LiYSe2 (space group R-3m) by HSE06 -> high-frequency dielectric constant 5.88, index of refraction 2.42, optical anisotropy Δn 0.186, below-bandgap Fresnel reflectance 0.173, optical polarizability 13.7 Å³ per formula unit
fluorite-type barium difluoride, fluorite (C1) input geometry by HSE06+BSE -> binding energy of the first direct exciton 1.279 eV, energy of the first bright exciton 7.580 eV, n_BSE(589 nm) 1.623 [measured: refractive index = 1.475 (at 589 nm, 298 K)]
wurtzite boron nitride, N-on-B antisite (N_B), in the growth environment that most promotes this defect by r²SCAN with HSE06 band edges -> formation energy ΔEf with the Fermi level at the center of the bandgap 9.08 eV
P4/nmm SnO(001) on Fm-3m HgF2(100) by r²SCAN+rVV10 with HSE06 band edges -> valence band discontinuity ΔEv (positive if higher in SnO) 2.73 eV, conduction band discontinuity ΔEc (positive if higher in SnO) 0.49 eV
InGa5As6 (space group P31m), +3% uniaxial strain along [11-20] by HSE06 -> theoretical smallest direct gap 0.760 eV, elastic strain energy 7.406 meV/atom, uniaxial stress σ (positive in tension) 3.314 GPa
β-tetrathiafulvalene (C6H4S4), at 0.5 GPa by LDA (remark: doubtful) -> effective mass of electrons 3.38 m0
PrCuSn2 (space group Cmcm) by r2SCAN -> theoretical density 7.68 g/cm³
MoRh5Ga4 (space group P4/mmm) by r2SCAN -> heat of formation -0.60 eV/atom
MgWB4 (space group P6/mmm) by r2SCAN -> theoretical band gap with SOC 0.00 eV
AgZn2GaSe4 (space group Pm) by HSE06 + spin-orbit coupling -> Seebeck coefficient S of the undoped material at room temperature -537 μV K⁻¹, Seebeck coefficient S of the undoped material at 600 K -304 μV K⁻¹, Seebeck coefficient S of the undoped material at 900 K -221 μV K⁻¹
Cu4Hg8Ga3TaS16 (space group I-4) by r2SCAN -> bulk modulus K 64 GPa
Au(111)/zircon-structured HfSiO4(101) interface by r²SCAN+rVV10 with HSE06 band edges -> Schottky barrier to the conduction band 4.47 eV
Ba3ScSb2O9 (space group P-3m1) by r2SCAN -> free-carrier plasma energy without interband screening 2.06 eV, lowest principal unscreened plasma frequency 0.78 eV, lowest volume plasmon energy Ep 1.11 eV, interband threshold energy Eib 1.73 eV, energy width of the transparent range above the plasmon 0.62 eV, αs (opaque sample) 81 %
disilver dimolybdate (space group P-1), native O interstitial (O_i) by r²SCAN with HSE06 band edges -> E_ZPL (hole capture, initial charge -1) 1.76 eV, Franck-Condon shift dFC for capture of a hole by a center of charge -1 1.18 eV
wolframite-type MgWO4 (space group P2/c), +0.5% biaxial strain in the (001) plane by PBEsol (remark: doubtful) -> hole conductivity effective mass (directional harmonic mean) 2.469 m0
TbCu2Si2 (space group I4/mmm) by r2SCAN -> bulk modulus K 126 GPa
Ti3GeO (space group Pm-3m) by SevenNet-0 (machine-learned potential) -> speed of sound (longitudinal, polycrystalline) 6.197 km s⁻¹, polycrystalline shear wave velocity 3.127 km s⁻¹, elastic-constant Debye temperature TD 440.6 K
TaNb3As2P2 (space group Cm), -3.6% biaxial strain in the (001) plane by r2SCAN -> wavenumber of the lowest-lying optical phonon at the Brillouin zone centre (negative if imaginary) 142.9 1/cm
Ti3Ta2Al3 (space group Immm) by r2SCAN -> mean Bader charge on titanium atoms 0.84 e, mean Bader charge on tantalum atoms -0.43 e, mean Bader charge on aluminum atoms -0.55 e
HgZnNiF6 (space group P-31c) by r²SCAN+U -> mean Bader charge on mercury atoms 1.39 e, mean Bader charge on zinc atoms 1.52 e, mean Bader charge on nickel atoms 1.49 e, mean Bader charge on fluorine atoms -0.73 e
film of TiPtGe(100) on NaMgAs(001) by r²SCAN+rVV10 -> separation work 1.09 J m⁻², minimum interfacial distance 2.66 angstrom, interface dipole barrier 3.12 eV
LaPtCu4 (space group F-43m) by HSE06 -> bulk modulus K 112 GPa
F-43m SiC(100) on F-43m TiPtGe(100), fit 3 by r²SCAN+rVV10 with HSE06 band edges -> valence band discontinuity ΔEv (positive if higher in SiC) -1.07 eV, conduction band discontinuity ΔEc (positive if higher in SiC) -0.350 eV
LaNiIrGa2 (space group P4/nmm) by r2SCAN -> free-carrier plasma energy without interband screening 3.76 eV, lowest principal unscreened plasma frequency 3.00 eV, lowest volume plasmon energy Ep 13.39 eV, αs (opaque sample) 41 %, luminous transmittance T_lum for a 10 nm thin film 20 %, width of the energy range where the principal components of Re ε differ in sign 0.00 eV